{"formula": "Ni3InGa2", "sg": "P6/mmm, #191", "xc": "DFT-r2SCAN", "magnetic moment [μB per formula unit]": 0.00}
{"formula": "HfVSe2Te2", "sg": "P-3m1, #164", "xc": "DFT (LDA)", "remark": "another spin order may be lower", "magnetic moment [μB per formula unit]": 1.21}